| formula | symmetry | method | remark | result |
|---|---|---|---|---|
| CaOBr | C2/m | rVV10 | - | unit cell volume 261.0 Å³; number of atoms in the cell 12; volume per atom 21.75 Å³ |
| Ga2AsBi | I-42d | DFT (LDA) | - | volume of the conventional unit cell (Z = 4) 416.8 Å³ |
| Ca2PbO4 | Pbam | r2SCAN+rVV10 | - | unit cell volume (Z = 2) 191.2 Å³ |
| MgMnSe2 | Cm | DFT-PBEsol | not the ground state | unit cell volume 404.6 Å³; number of formula units Z 4 |
| In2Ga2NP2As | Pmm2 | DFT-HSE06 | - | unit cell volume (Z = 1) 165.9 Å³ |
| Pb(N3)Br | Pnma | DFT-r2SCAN | - | unit cell volume (Z = 4) 381.6 Å³ |
| Ba2BiNbO6 | I4/m | SevenNet-0+D3(BJ) (machine-learned potential) | - | conventional cell volume (Z = 2) 319.9 Å³ |
| Sr4TaSbN2O6 | Amm2 | MACE-MPA-0 (machine-learned potential) | - | unit cell volume (28 atoms) 424.6 Å³ |
| Fe2Pt3Al | Cmmm | DFT-r2SCAN | - | cell volume V (24 atoms) 337.2 Å³ |
| Sc2AlBP4 | Pm | DFT-PBE | - | unit cell volume 156.8 Å³; number of formula units Z 1 |
| VCr4Mo2 | C2/m | BEEF-vdW | - | unit cell volume (14 atoms) 183.5 Å³ |
| CaIrS3 | Cmcm | DFT-PBE | - | conventional cell volume (20 atoms) 377.4 Å³ |